compound & method & remark & result \\
\hline
I41/amd CaCrO4(110) on Fm-3m SrSe(100) & r²SCAN+rVV10 with HSE06 band edges & - & valence band offset (CaCrO$_4$ relative to SrSe) -3.01 eV; conduction band offset (CaCrO$_4$ relative to SrSe) -2.39 eV \\
F-43m BAs(110) on Pm-3m Ca3BiN(100), fit 2 & r²SCAN+rVV10 with HSE06 band edges & - & valence band offset (BAs relative to Ca$_3$BiN) -0.991 eV; conduction band offset (BAs relative to Ca$_3$BiN) 0.0554 eV \\
half-Heusler ZrCoBi(110)/cubic ScNiBi(110) stack & r²SCAN+rVV10 with HSE06 band edges & - & valence band offset (ZrCoBi relative to ScNiBi) -0.80 eV; conduction band offset (ZrCoBi relative to ScNiBi) 0.29 eV \\
cubic scandium nitride (100)/cubic calcium fluoride (111) stack & r²SCAN+rVV10 with HSE06 band edges & - & valence band offset (ScN relative to CaF$_2$) 5.68 eV; conduction band offset (ScN relative to CaF$_2$) -2.89 eV \\
monoclinic SrBi$_2$O$_4$(100)/B1 magnesium oxide (100) stack & r²SCAN+rVV10 with HSE06 band edges & - & valence band offset (SrBi$_2$O$_4$ relative to MgO) 0.633 eV; conduction band offset (SrBi$_2$O$_4$ relative to MgO) -2.53 eV \\
P63mc CdS(10-10) on P42/mnm SnO2(110) & HSE06 & this method missed its lab check & valence band offset (CdS relative to SnO$_2$) 1.38 eV; conduction band offset (CdS relative to SnO$_2$) 0.71 eV \\
tetragonal InGaAs$_2$(112) [zincblende (110)]/cubic indium arsenide (110) stack, lattice match 2 & HSE06 & not checked against measurements & valence band offset (InGaAs$_2$ relative to InAs) 0.03 eV; conduction band offset (InGaAs$_2$ relative to InAs) 0.33 eV \\
P-4m2 Ga2AsP(100) [zincblende (110)] on R-3m AgScO2(0001), fit 3 & r²SCAN+rVV10 with HSE06 band edges & - & valence band offset (Ga$_2$AsP relative to AgScO$_2$) 1.06 eV; conduction band offset (Ga$_2$AsP relative to AgScO$_2$) -0.704 eV \\